r2SCAN run on MnNi₁₂Ga₃ (space group P4/mmm) finished: plasma energy = 3.69 eV, rms Fermi velocity ⟨v_F²⟩^(1/2) = 3.32 ×10⁵ m/s, electrical resistivity times electron MFP = 13.6 ×10⁻¹⁶ Ω m², smallest principal plasma frequency = 3.15 eV, ωp,max = 3.93 eV, ρλ along the most favorable axis = 11.8 ×10⁻¹⁶ Ω m²